Ru2Ir (Cm) / r²SCAN / average atomic basin volume of ruthenium from Bader analysis 13.1 Å^3 / average atomic basin volume of iridium from Bader analysis 14.9 Å^3
MnPd12Au5 (C2/m) / r²SCAN / average atomic basin volume of manganese from Bader analysis 10.8 Å^3 / average atomic basin volume of palladium from Bader analysis 15.3 Å^3 / average atomic basin volume of gold from Bader analysis 17.3 Å^3
SbO₂H₅F₆ (P-1, No. 2) / r2SCAN+rVV10 / average atomic basin volume of antimony from Bader analysis 8.1 Å^3 / average atomic basin volume of oxygen from Bader analysis 17.2 Å^3 / average atomic basin volume of hydrogen from Bader analysis 1.5 Å^3 / average atomic basin volume of fluorine from Bader analysis 15.2 Å^3
Rh₂AuAl₈ (C2/m, No. 12) / r²SCAN / average atomic basin volume of rhodium from Bader analysis 33.3 Å^3 / average atomic basin volume of gold from Bader analysis 30.0 Å^3
BaSr₄Ca₂ (C2/m, No. 12) / r²SCAN / average atomic basin volume of barium from Bader analysis 52.4 Å^3 / average atomic basin volume of strontium from Bader analysis 47.8 Å^3 / average atomic basin volume of calcium from Bader analysis 65.8 Å^3
Zr3CoIr2Al3 (P-62m) / r²SCAN / average atomic basin volume of zirconium from Bader analysis 13.5 Å^3 / average atomic basin volume of cobalt from Bader analysis 25.5 Å^3 / average atomic basin volume of iridium from Bader analysis 28.7 Å^3 / average atomic basin volume of aluminum from Bader analysis 9.2 Å^3
Mg₂Pd₂Si (C2/c, No. 15) / r²SCAN / average atomic basin volume of magnesium from Bader analysis 6.3 Å^3 / average atomic basin volume of palladium from Bader analysis 25.8 Å^3 / average atomic basin volume of silicon from Bader analysis 19.7 Å^3
NbGaAl (Cmcm, No. 63) / r²SCAN / average atomic basin volume of niobium from Bader analysis 17.1 Å^3 / average atomic basin volume of gallium from Bader analysis 16.9 Å^3 / average atomic basin volume of aluminum from Bader analysis 14.6 Å^3
VW₆Mo₅ (Immm, No. 71) / r²SCAN / average atomic basin volume of vanadium from Bader analysis 10.2 Å^3 / average atomic basin volume of tungsten from Bader analysis 16.9 Å^3 / average atomic basin volume of molybdenum from Bader analysis 15.0 Å^3
Sr₂MgS₃ (Pnma, No. 62) / r²SCAN / average atomic basin volume of strontium from Bader analysis 19.2 Å^3 / average atomic basin volume of magnesium from Bader analysis 6.0 Å^3 / average atomic basin volume of sulfur from Bader analysis 34.5 Å^3
YCuZn2 (Cmcm) / r²SCAN / average atomic basin volume of yttrium from Bader analysis 15.8 Å^3 / average atomic basin volume of copper from Bader analysis 17.1 Å^3 / average atomic basin volume of zinc from Bader analysis 18.0 Å^3
Sr2AgZn4In3 (P-4m2) / r²SCAN / average atomic basin volume of strontium from Bader analysis 20.5 Å^3 / average atomic basin volume of silver from Bader analysis 24.8 Å^3 / average atomic basin volume of zinc from Bader analysis 20.9 Å^3 / average atomic basin volume of indium from Bader analysis 27.9 Å^3
Ca₂AlRhO₅ (Cmc2₁, No. 36) / r²SCAN / average atomic basin volume of calcium from Bader analysis 11.2 Å^3 / average atomic basin volume of aluminum from Bader analysis 3.4 Å^3 / average atomic basin volume of rhodium from Bader analysis 12.4 Å^3 / average atomic basin volume of oxygen from Bader analysis 12.8 Å^3
ZrPd₆Ag (P4/mmm, No. 123) / r²SCAN / average atomic basin volume of zirconium from Bader analysis 12.2 Å^3 / average atomic basin volume of palladium from Bader analysis 16.4 Å^3 / average atomic basin volume of silver from Bader analysis 15.4 Å^3
Co₁₀GaB₃ (Fm-3m, No. 225) / r²SCAN / average atomic basin volume of cobalt from Bader analysis 10.5 Å^3 / average atomic basin volume of gallium from Bader analysis 11.7 Å^3 / average atomic basin volume of boron from Bader analysis 7.4 Å^3
PuBr₃F (P1, No. 1) / r2SCAN+rVV10 / average atomic basin volume of plutonium from Bader analysis 19.1 Å^3 / average atomic basin volume of bromine from Bader analysis 37.7 Å^3 / average atomic basin volume of fluorine from Bader analysis 17.3 Å^3